compound & space group & case & functional & median free path (heat carriers) [nm] & median speed (heat carriers) [km/s] & median lifetime (heat carriers) [ps] \\
\hline
filled skutterudite Ru$_{4}$ThP$_{12}$ & - & T/K = 300 & r²SCAN & 34 & 3.6 & 11 \\
hexagonal InMnLa$_{3}$S$_{7}$ & P6$_{3}$, No. 173 & T/K = 300 & r²SCAN & 43 & 2.2 & 14 \\
monoclinic ScAs$_{3}$O$_{9}$ & Cc, No. 9 & T/K = 300 & r²SCAN & 33 & 2.3 & 12 \\
Ba2SiSe4 & P21/m & at 600 K & r2SCAN+rVV10 & 6.9 & 1.7 & 3.5 \\
orthorhombic WYN$_{3}$ & Cmcm, No. 63 & T/K = 600 & r²SCAN & 24 & 3.0 & 7.5 \\
orthorhombic FeOCl & Pmmn, No. 59 & T/K = 300 & r2SCAN+U+rVV10 & 53 & 3.1 & 14 \\
trigonal InMnBiO$_{6}$ & P$\bar{3}$1c, No. 163 & T/K = 300 & r2SCAN+U & 73 & 2.9 & 23 \\
SrZnAs2O7 & P21/c & at 300 K & r²SCAN & 24 & 2.4 & 7.4 \\
CuRu2(P2O7)2 & P-1 & at 600 K & r²SCAN & 6.6 & 2.9 & 2.4 \\
orthorhombic GaLaOSe$_{2}$ & Pca2$_{1}$, No. 29 & T/K = 300 & r²SCAN & 32 & 2.0 & 18 \\
tetragonal NbO$_{2}$ & I4$_{1}$/a, No. 88 & T/K = 600 & r²SCAN & 18 & 3.6 & 3.9 \\
monoclinic BiSb$_{3}$Se$_{6}$ & P2$_{1}$/m, No. 11 & T/K = 300 & r2SCAN+rVV10 & 3.6 & 1.2 & 3.0 \\
monoclinic ordered Ba$_{0.5}$Sr$_{0.25}$Ca$_{0.25}$Se & P2/m, No. 10 & T/K = 300 & r2SCAN+rVV10 & 36 & 1.9 & 17 \\
orthorhombic V$_{2}$CuBaO$_{7}$ & Pnma, No. 62 & T/K = 600 & r²SCAN & 6.5 & 2.4 & 2.5 \\
α-Y2Si2O7 & P-1 & at 600 K & r²SCAN & 3.2 & 2.6 & 1.2 \\
tetragonal TiCu$_{2}$Rb$_{2}$S$_{4}$ & P4$_{2}$/mcm, No. 132 & T/K = 300 & r²SCAN & 19 & 2.1 & 9.4 \\